Calculated properties

Mo2Ti2Nb3 (space group R-3m); HISS; cell volume (hexagonal axes, 21 atoms): 351.7 Å³; volume per atom: 16.75 Å³
Zn3Al5 (space group Cmmm); PBEsol; cell volume: 249.1 Å³; number of formula units Z: 2
K4P3I3 (space group Cm); rev-vdW-DF2; cell volume: 872.7 Å³; number of formula units Z: 2; volume per atom: 43.63 Å³
Al2Ga2N3As (space group P3m1); CHGNet 0.3.0 (machine-learned potential) (remark: doubtful: it relaxed to a cell whose proportions differ from the given one's by over 8%); cell volume (Z = 1): 107.8 Å³
beta-SbO2 (space group C2/c); r²SCAN; cell volume: 309.1 Å³; number of atoms in the cell: 24; volume per atom: 12.88 Å³
V2Al (space group I4/mmm); r²SCAN; cell volume: 84.72 Å³; number of formula units Z: 2
Ti(PO4)F (space group C2/c); r2SCAN+rVV10; cell volume (28 atoms): 327.3 Å³
MoTi3C4 (space group I4/mmm); PBEsol; cell volume: 158.2 Å³; number of formula units Z: 2
CoGe (space group Pm-3m); rev-vdW-DF2; cell volume (2 atoms): 24.91 Å³
Au2Hf (space group I4/mmm); PET-OMAD-S (machine-learned potential); cell volume (6 atoms): 107.5 Å³
Mo5WN6 (space group P-3m1); PBE; cell volume: 121.3 Å³; number of atoms in the cell: 12; volume per atom: 10.11 Å³
Bi2Ca4BaO2 (space group Pmm2); r²SCAN; cell volume (9 atoms): 237.7 Å³
ReTaO6 (space group P4); r²SCAN; cell volume (Z = 1): 110.2 Å³
PdSn (space group P63/mmc); SOGGA; cell volume (4 atoms): 78.06 Å³
wurtzite CdSe (space group P63mc); PET-OMat-S (machine-learned potential); cell volume (Z = 2): 119.6 Å³
Sn3NiBa (space group I4mm); r²SCAN; cell volume (10 atoms): 256.3 Å³
VMo5 (space group Cmmm); HSE06; cell volume: 180.0 Å³; number of formula units Z: 2
Ta2O5 (space group Pmmn); MACE-MPA-0 (machine-learned potential) (remark: doubtful); cell volume: 198.8 Å³; number of formula units Z: 2
alpha-SnS (space group Pnma); PBEsol (remark: doubtful: it relaxed to a cell whose proportions differ from the given one's by over 8%); cell volume (Z = 4): 186.7 Å³; volume per atom: 23.34 Å³
Mn3O4 (space group Pbam); r²SCAN; cell volume: 140.4 Å³; number of formula units Z: 2
In5Al2P2As5 (space group R3m); PBEsol; cell volume (hexagonal axes, 42 atoms): 1086 Å³; volume per atom: 25.85 Å³
HfTiTe6 (space group P1); rVV10; cell volume: 704.8 Å³; number of atoms in the cell: 24
Au3Zr6C4 (space group R-3m); PBEsol; cell volume (hexagonal axes): 607.6 Å³; number of formula units Z: 3; volume per atom: 15.58 Å³
NiCo3 (space group P2/m); EAM (force field); cell volume (Z = 2): 89.54 Å³
SnGe3O8 (space group Immm); r²SCAN; cell volume: 240.2 Å³; number of formula units Z: 2
Li3Ca2 (space group P-3m1); HISS; cell volume: 159.8 Å³; number of formula units Z: 1
LiAlSe2O8 (space group C2/m); r²SCAN; cell volume (24 atoms): 277.4 Å³
C4H6BCrF5N2 (space group C2/c); r2SCAN+rVV10; cell volume: 814.7 Å³; number of atoms in the cell: 76
MoWSeS3 (space group P3m1); PBE+D3(BJ); cell volume: 107.5 Å³; number of atoms in the cell: 6
SnIn16Sr15O40 (space group P1); r2SCANh; cell volume (Z = 1): 1120 Å³; volume per atom: 15.56 Å³
Ga6In6TeS2Se9 (space group P31m); PBE+D3(BJ); cell volume (24 atoms): 650.9 Å³
AlCuBeSe3 (space group Cm); PBEsol; cell volume: 237.7 Å³; number of atoms in the cell: 12